Simulation summary

compound, symmetry, case, theory, E_vac − E_VBM [eV]
Bi2Si3O9, "P6_3/m, no. 176", "(10-10) surface, 2 O termination above Bi2O2, Si, O, Si, O and 2 O, from the bulk band edges", HSE06 hybrid DFT, 8.37